| compound | symmetry | system | functional | remark | formation energy [eV/atom] |
|---|---|---|---|---|---|
| NbFr2IBr5 | I4mm | - | r2SCAN+rVV10 | - | -1.49 |
| C10H12F6FeN4O6S2 | P-1 | - | r2SCAN+rVV10 | - | -0.67 |
| Rb2HfTe3 (rubidium hafnium telluride) | P21/c | - | r2SCANh | - | -1.24 |
| Ni-Ir-Zn-Ga compound Ni6IrZn3Ga2 | P1 | - | DFT-r2SCAN | - | -0.28 |
| NaLiLu2F8 (sodium lithium lutetium fluoride) | Cmcm | - | DFT-r2SCAN | - | -3.97 |
| Nb2MoO6 (niobium molybdenum oxide) | P-31m | - | MS-PBEl | doubtful: it includes the strain energy of another functional's geometry | -2.08 |
| Sc-Mn-Ga compound Sc3Mn2Ga9 | Immm | - | DFT-r2SCAN | - | -0.47 |
| Pt-Rh-Cu-Al compound Pt2Rh2CuAl3 | Pmmm | m/n superlattice, m = 1, n = 1 | MACE-MPA-0 (machine-learned potential) | - | -0.87 |